Simulation summary

According to DFT (r2SCAN), NbVCr in Imma has an ε″ (interband, 3 eV) of 21 and an ε″ (interband, 5 eV) of 13.
According to DFT (r2SCAN), La2Ni2Si in Immm has an ε″ (interband, 0.5 eV) of 58, an ε″ (interband, 0.75 eV) of 38, an ε″ (interband, 1 eV) of 32, an ε″ (interband, 1.25 eV) of 30, an ε″ (interband, 1.5 eV) of 31 and an ε″ (interband, 2 eV) of 21.
At the DFT (r2SCAN) level, ScAuAl in Pnma shows an ε″ (interband, 3 eV) of 9.5 and an ε″ (interband, 5 eV) of 11.
At the DFT (r2SCAN) level, WMoPt3 in C2/m shows an ε″ (interband, 3 eV) of 24 and an ε″ (interband, 5 eV) of 11.
According to DFT (r2SCAN), NbV4Sn in F-43m has an ε″ (interband, 3 eV) of 18 and an ε″ (interband, 5 eV) of 11.
At the DFT (r2SCAN) level, Sc3NiGa3 in C2/m shows an ε″ (interband, 3 eV) of 10 and an ε″ (interband, 5 eV) of 10.
At the DFT (r2SCAN) level, CaYbC2Br in P-1 shows an ε″ (interband, 0.5 eV) of 7.5, an ε″ (interband, 0.75 eV) of 15, an ε″ (interband, 1 eV) of 8.0, an ε″ (interband, 1.25 eV) of 5.7, an ε″ (interband, 1.5 eV) of 3.9 and an ε″ (interband, 2 eV) of 1.7.
According to DFT (r2SCAN), Mn2GaC MAX phase in P63/mmc has an ε″ (interband, 0.5 eV) of 37, an ε″ (interband, 0.75 eV) of 29, an ε″ (interband, 1 eV) of 29, an ε″ (interband, 1.25 eV) of 28, an ε″ (interband, 1.5 eV) of 28 and an ε″ (interband, 2 eV) of 27.